First-principles data

Compound  Symmetry  System  Functional  Remark  Result
Co2RuIr  I-4m2  -  DFT (r2SCAN)  -  DOS at E_F 1.14 per eV per atom
C32H24N2O2  P-1  -  r2SCAN+rVV10  -  energy above the convex hull 197 meV/atom; cohesive energy per atom 5.34 eV per atom; calculated density 1.45 g/cc
Ba3Sc2TeO9  P63mc  holes  r2SCAN + spin-orbit coupling  -  thermopower S with 1e+18 carriers/cm³ at 900 K 830 uV/K; thermopower S with 1e+19 carriers/cm³ at 900 K 632 uV/K; thermopower S with 1e+20 carriers/cm³ at 900 K 435 uV/K; thermopower S with 1e+21 carriers/cm³ at 900 K 244 uV/K
RbAgH2Br4  I222, orthorhombic  -  hybrid DFT (HSE06)  -  calculated E_gap 4.29 eV
La6YSe8 (lanthanum yttrium selenide)  I4/mmm, tetragonal  -  OFR2  -  mean density of states in a window of roughly ±0.4 eV centred on E_F 0.518 states/eV per atom
ReP3 (rhenium phosphide)  Pnma, orthorhombic  -  DFT (r2SCAN)  -  electron band mass 0.58 m₀
V-W-Ru compound V3WRu2  -  (010)-oriented film, t_film ≈ 13 Å, surface ∥ parent {110}_cubic  HSEsol  -  vacuum work function 5.02 eV
GaPO4  C2221  holes  HSE06 + spin-orbit coupling  The holes are so heavy that they may hop rather than move in bands, which the calculation assumes  thermopower S with 1e+18 carriers/cm³ at 900 K 870 uV/K; thermopower S with 1e+19 carriers/cm³ at 900 K 672 uV/K; thermopower S with 1e+20 carriers/cm³ at 900 K 474 uV/K; thermopower S with 1e+21 carriers/cm³ at 900 K 275 uV/K